DFT results

| Formula | Symmetry | Method | Result |
|---|---|---|---|
| ZnAg2SiSe3S | P1, no. 1 | DFT (r2SCAN) | unit cell volume 185.1 Å³; number of formula units Z 1; volume per atom 23.14 Å³ |
| V5Sb3P | P6_3/mcm, no. 193 | DFT (PBE) | unit cell volume 293.8 Å³; number of formula units Z 2; volume per atom 16.32 Å³ |
| moncheite (PtTe2) | - | DFT (r2SCAN) | unit cell volume (Z = 1) 78.22 Å³ |
| PtIr2 | P-3m1, no. 164 | DFT (r2SCAN) | unit cell volume 43.68 Å³; number of atoms in the cell 3 |